First-principles data

Cs2MoCl3Br3 (space group R3m) by PBEsol (remark: another spin order may be lower) => total spin moment per formula unit 2.00 μB
YTiS3 (space group Pnma) by r2SCAN => net magnetic moment 1.0 μB per formula unit
LuRb3Ge3O9 (space group No. 5) by r2SCAN => total spin moment 0.00 μB/formula unit
Zr2NaS4 (space group No. 166) by r2SCAN+rVV10 => magnetic moment per formula unit 0.00 μB
strontium hexaferrite (Fe12SrO19) by LAK => total magnetic moment 20.00 μB per formula unit
CaAs2O6 (space group P-31m) by r2SCAN => magnetic moment per formula unit 0.00 μB
MnTeS (space group No. 216) by r2SCAN => net magnetic moment 0.00 μB per formula unit
HfMnO4 (space group P21/c) by r2SCAN+rVV10 => total magnetic moment 0.00 μB/formula unit